First-principles data

When platinum sesquisulfide (space group R-3m, rhombohedral) (for T = 600 K) is calculated with r2SCAN+rVV10, the third-order anharmonic force in classically sampled thermal configurations as a percent of the harmonic force is 21, the percentage share of four-phonon interactions in the scattering of heat-conducting phonons is 12 and the 100 × κ<sub>C</sub>/(κ<sub>P</sub> + κ<sub>C</sub>) is 1.

We ran PET-OMat-S (machine-learned potential) on As3 B6 P1 Sb2 (space group P1, triclinic) and found that its formation energy is 0.10 eV atom⁻¹.

We ran DFT (r2SCAN) on N3 P1 Ti4 (space group P6<sub>3</sub>/mmc, hexagonal) and found that its first-neighbor distance r(Ti–N) is 2.11 Å and its first-neighbor distance r(Ti–P) is 2.48 Å.

When a V<sub>5</sub>Si<sub>3</sub>/Si(110) Schottky junction, with interfacial Pt is calculated with DFT (r2SCAN), the areal energy density of the interface is 0.87 J m-2.

We ran DFT (r2SCAN) on Ga12 Lu4 Ni1 (space group Im-3m, cubic) and found that its shear elastic modulus is 59.7 GPa, its Young's modulus E is 147 GPa, its negative ratio of transverse to axial strain is 0.23, its density is 8.97 g/cm³, its modulus of hydrostatic compression is 90.0 GPa and its A<sub>U</sub> is 0.01.

When C<sub>16</sub>H<sub>10</sub>HgN<sub>4</sub>O<sub>2</sub> (space group P-1, triclinic) is calculated with r2SCAN+rVV10, the ⟨q<sub>Bader</sub>⟩(Hg) is 0.98 e, the ⟨q<sub>Bader</sub>⟩(C) is 0.37 e, the ⟨q<sub>Bader</sub>⟩(O) is -1.24 e, the ⟨q<sub>Bader</sub>⟩(N) is -1.27 e and the ⟨q<sub>Bader</sub>⟩(H) is 0.07 e.

When Al3 Cu2 Ni1 Sc1 Ti2 (space group Amm2, orthorhombic) is calculated with DFT (r2SCAN), the V<sub>zz</sub>(Sc) is -2.00 ×10²¹ V/m², the EFG asymmetry parameter η at the Sc site is 0.70, the magnitude of the Sc quadrupole coupling constant is 10.6 MHz, the position of the highest-frequency peak in the scandium NQR spectrum is 2.16 MHz, the V<sub>zz</sub>(Ti) is -2.59 ×10²¹ V/m² and the EFG asymmetry parameter η at the Ti site is 0.49.

We ran RPBE against the same structure relaxed again on AlPO4 (space group I4/m) (compare: structure) and found that its RPBE energy above the lower-energy polymorph in the attempt's report is 341 meV/atom.

When Cu2SnP (space group Pmmn) is calculated with DFT (r2SCAN), the L* is 88, the colour parameter a* is -1, the CIELAB b* is 4 and the chroma (C*<sub>ab</sub>) is 4.

We ran PET-OMat-S (machine-learned potential) on Mo4 Nb3 Ta3 W4 (space group Amm2, orthorhombic) (ordered Amm2 structure with 50% unlike-atom pairs) and found that its volume is 16.9 A^3/atom.

We ran r2SCAN+rVV10 on interstitial Cu (Cu<sub>i</sub>) in ordered Hg<sub>0.5</sub>Cd<sub>0.5</sub>Te (space group P-4m2, tetragonal) and found that its lattice volume expansion due to a single copper interstitial is 16.6 Å3 and its change in total magnetic moment of the cell on adding one Cu atom is 0.00 μB.

We ran DFT (r2SCAN) on Ag3 Al1 Mg4 (space group P4/mmm, tetragonal) and found that its Fermi-level DOS projected onto Ag 4d orbitals (per eV per Ag atom) is 0.027 and its Fermi-level DOS projected onto Al 3p orbitals (per eV per Al atom) is 0.42.

We ran DFT (LDA) on SrTiF6 (space group R-3m) and found that its calculated lowest direct band-gap energy E<sub>dir</sub> is 4.408 eV.

We ran DFT (r2SCAN) on Ga1 La3 Rh3 (space group Cmcm, orthorhombic) and found that its Fermi-level DOS projected onto La 5d orbitals (per eV per La atom) is 0.50, its Fermi-level DOS projected onto La 4f orbitals (per eV per La atom) is 0.048, its Fermi-level DOS projected onto Rh 4d orbitals (per eV per Rh atom) is 0.24, its Fermi-level DOS projected onto Ga 4s orbitals (per eV per Ga atom) is 0.039 and its Fermi-level DOS projected onto Ga 4p orbitals (per eV per Ga atom) is 0.39.

We ran DFT (PBEsol) on TiPdGe (space group P-62m) (+2.4% uniaxial strain along [0001]) and found that its electronic DOS in a window of about ±0.2 eV centered on the Fermi energy is 0.584 states/eV per atom, its E(ε) − E(0) is 3.417 meV/atom and its uniaxial tensile stress (negative in compression) is 2.803 GPa.

We ran DFT (r2SCAN) on Al1 As1 Ba2 Pd6 (space group R-3m, rhombohedral) and found that its calculated band-gap energy is 0.00 eV.

When VHBr4 (space group C2/c) is calculated with r2SCAN+U+rVV10, the net magnetization is 0.33 μB per atom.

When Mn replacing Ga at the interface between InAs and the GaSb(001) substrate (impurity sheet density 1.33×10¹⁴ cm⁻²) is calculated with hybrid DFT (HSE06), the energy for Ga-site substitution in the GaSb interior with respect to the main interfacial site is 0.02 eV, the energy on the Ga site in the fourth atomic layer of GaSb relative to the main interface site is 0.02 eV and the E<sub>rel</sub> (Ga site, GaSb atomic layer 2, main interface site = 0) is 0.00 eV.

We ran GFN1-xTB (tight binding) on 1T-NbSe2 (space group P-3m1) (at 8 GPa) and found that its lowest q = 0 optical phonon frequency ν<sub>opt</sub> (minus sign if imaginary) is 134.8 cm^-1.

When a cubic FeCo(110)/trigonal Si<sub>3</sub>N<sub>4</sub>(10-10) stack is calculated with r2SCAN+rVV10 with HSE06 band edges (remark: this method failed a lab check: a barrier's change between two metals on one substrate), the n-type barrier height is 4.24 eV and the p-type barrier height is 1.90 eV.

We ran r2SCAN with HSE06 band edges on N incorporated on the O sublattice (NO) in Ba1 O6 Pd1 Te1 (space group P312, trigonal) (in equilibrium with the host's decomposition products) and found that its formation energy for E<sub>F</sub> in the middle of the band gap is 4.18 eV.

When the (11-20) surface of AlSiCN (space group P3m1) is calculated with DFT (r2SCAN), the surface energy σ is 2.66 J m-2.

When Be1 Ca1 Cl4 (space group I4<sub>1</sub>/amd, tetragonal) is calculated with DFT (r2SCAN), the hull distance is 21 meV/atom, the crystal binding energy relative to isolated atoms is 4.02 eV atom⁻¹ and the density is 2.25 g/cm³.

We ran r2SCAN with HSE06 band edges on N incorporated on the O sublattice (NO) in Ir1 O9 P3 (space group P-1, triclinic) (Wyckoff position 2i (0.48, 0.17, 0.23)) (remark: further charges may be stable) and found that its photoluminescence linewidth at room temperature for recombination of a conduction-band electron with the defect in charge state 0 is 0.65 eV.